Calculated properties

compound  symmetry  theory  volume of the conventional unit cell [Å³]  number of atoms in the cell
ZrTiMn11  Cm  r2SCAN meta-GGA  396.0  26